Simulation summary

Al2GeO4 (Ama2) was studied in r²SCAN, where its magnitude of the Ge quadrupole coupling constant equals 84.0 MHz and its highest Ge NQR frequency equals 14.0 MHz.

Within r2SCAN+rVV10, triclinic C₁₂H₉Br₂NO₂S (No. 2) is found to have a magnitude of the S quadrupole coupling constant of 8.82 MHz and a highest S NQR frequency of 4.44 MHz.

Within r2SCAN+rVV10, salesite (copper(II) hydroxide iodate) is found to have a magnitude of the H quadrupole coupling constant of 0.234 MHz, a highest H NQR frequency of 0.179 MHz, an electric field gradient (EFG) Vzz at iodine nuclei of -53.9 ×10²¹ V/m², an electric field gradient asymmetry η at the iodine nucleus of 0.16, a magnitude of the I quadrupole coupling constant of 897 MHz and a highest I NQR frequency of 268 MHz.

orthorhombic BaIn₂Ge (No. 63) was studied in r²SCAN, where its magnitude of the Ge quadrupole coupling constant equals 13.5 MHz and its highest Ge NQR frequency equals 2.24 MHz.

Within r²SCAN, hexagonal Hf₄SnC₂Sb (No. 187) is found to have a magnitude of the Sb quadrupole coupling constant of 209 MHz and a highest Sb NQR frequency of 62.7 MHz.

alpha-cesium fluorosulfinate was studied in r²SCAN, where its magnitude of the S quadrupole coupling constant equals 35.5 MHz, its highest S NQR frequency equals 19.3 MHz, its electric field gradient (EFG) Vzz at oxygen nuclei equals 9.77 ×10²¹ V/m², its electric field gradient asymmetry η at the oxygen nucleus equals 0.60, its magnitude of the O quadrupole coupling constant equals 6.04 MHz and its highest O NQR frequency equals 1.71 MHz.

Within r²SCAN, hexagonal Co₃Ni₃Cu (No. 176) is found to have a magnitude of the Ni quadrupole coupling constant of 5.25 MHz, a highest Ni NQR frequency of 2.75 MHz, an electric field gradient (EFG) Vzz at copper nuclei of -0.19 ×10²¹ V/m², an electric field gradient asymmetry η at the copper nucleus of 0.00, a magnitude of the Cu quadrupole coupling constant of 0.994 MHz and a highest Cu NQR frequency of 0.497 MHz.

orthorhombic SrPrCuSe₃ (No. 62) was studied in r2SCAN+rVV10, where its magnitude of the Cu quadrupole coupling constant equals 4.51 MHz and its highest Cu NQR frequency equals 2.27 MHz.